Simulation summary

orthorhombic Ca2Sn(101) grown on tetragonal CaWO4(101) | r²SCAN+rVV10 with HSE06 band edges | band offset VBM(Ca2Sn) − VBM(CaWO4): 4.92 eV | band offset CBM(Ca2Sn) − CBM(CaWO4): -0.28 eV
ZrPd5Sb (P4/mmm), 121Sb Mössbauer spectrum | r2SCAN | Sb isomer shift relative to InSb: 1.13 mm/s | eQV_zz(Sb): -1.24 mm/s | Vzz(Sb): 2.82 ×10²¹ V/m² | ηQ(Sb): 0.00
NaTl2PS4 (I-42m) | r²SCAN+rVV10 | thallium 6s occupation number per atom: 1.8 | band center ε_6s − E_VBM of occupied Tl states: -4.04 eV | thallium 6p occupation number per atom: 1.0 | phosphorus 3p occupation number per atom: 2.8 | sulfur 3p occupation number per atom: 4.6 | band center ε_3p − E_VBM of occupied S states: -2.22 eV
Tc3Cu/HfO2 interface | r²SCAN with HSE06 band edges (remark: a learned potential made the glass; doubtful) | ΦBp: 3.796 eV
Nb2Rh9Zn (P4/mmm) | r2SCAN | Vzz(Nb): -0.42 ×10²¹ V/m² | ηQ(Nb): 0.00 | magnitude of CQ(Nb): 3.25 MHz | highest nuclear quadrupole resonance frequency of niobium: 0.542 MHz | Vzz(Zn): 1.23 ×10²¹ V/m² | ηQ(Zn): 0.00
Sc6Ru5Pt (Cmmm) | r2SCAN | imaginary part of the dielectric constant due to interband transitions at 3 eV: 12 | imaginary part of the dielectric constant due to interband transitions at 5 eV: 12
RuPSe (P2_1/c) | r²SCAN+SOC (remark: The undoped crystal's own electrons and holes change the coefficient by 10 μV/K or more up to 10¹⁹ per cm³ at 600 K and up to 10²⁰ at 900 K, and the second set's often at heavier doping and lower temperature too. Those values hang on the gap, and on giving electrons and holes the same relaxation time. r2SCAN usually makes a gap too narrow. HSE06 gives these bands a gap of 0.81 eV) | σ/τ (undoped, best-conducting axis, 300 K): 0.0064 ×10¹⁸ per Ω m s | σ/τ (undoped, best-conducting axis, 600 K): 0.44 ×10¹⁸ per Ω m s | σ/τ (undoped, best-conducting axis, 900 K): 2.3 ×10¹⁸ per Ω m s | undoped electrical conductivity normalised by relaxation time τ (second principal axis, 300 K): 0.0023 ×10¹⁸ per Ω m s | undoped electrical conductivity normalised by relaxation time τ (second principal axis, 600 K): 0.15 ×10¹⁸ per Ω m s | undoped electrical conductivity normalised by relaxation time τ (second principal axis, 900 K): 0.75 ×10¹⁸ per Ω m s
Fe4Ni7Zn (P-1) | r2SCAN | saturation magnetization: 1.39 T | spin polarization at EF: -55 %
HgCo(SeCN)4 (I-4) | r2SCAN | elastic shear modulus: 4.2 GPa | E-modulus: 10.9 GPa | ν: 0.31 | calculated density: 3.65 g/cm³ | K: 8.1 GPa | universal anisotropy index A^U: 2.1
RbNpF6 (R-3) | r²SCAN+U | NN Np–F separation: 2.07 Å | NN Rb–F separation: 2.95 Å
Zr5C4N (I4/m) | r2SCAN | formation enthalpy: -1.23 eV/atom
LaSbS2Br2 (P2_1/c) | r²SCANh | formation enthalpy: -1.56 eV/atom
Ba5WN5 (C2/m) | r²SCAN+rVV10 | elastic stiffness C46: -0.7 GPa
Ti4GaSiC2 (P-6m2) | r2SCAN | density of states N(E) averaged over approximately EF ± 0.2 eV: 0.344 states/eV per atom
NiSO4 (Pmn2_1), at a temperature of 300 K | r²SCAN+U | lattice thermal conductivity along the a axis within a single 100 nm grain: 4.2 W/mK | κL along b in a single 100 nm grain: 4.5 W/mK | lattice contribution to the thermal conductivity along c within one grain of size 100 nm: 4.9 W/mK
TiGaSi (Cmcm) | PBEsol | density of states N(E) averaged over approximately EF ± 0.2 eV: 0.514 states/eV per atom